## HfTe5 in Cm
r²SCAN+rVV10 results
volume of the conventional unit cell: 389.3 Å³
number of atoms in the cell: 12
volume per atom: 32.44 Å³

## Cu4Zn in I4/m
r2SCAN results
cell volume V: 118.2 Å³
number of atoms in the cell: 10

## Zr4I4Br3Cl in P1
HSE06+D3(BJ) results
unit-cell volume: 327.7 Å³
number of formula units Z: 1

## Li2ZrN2 in P-3m1
SevenNet-l3i5+D3(BJ) (machine-learned potential) results
unit cell volume (5 atoms): 49.82 Å³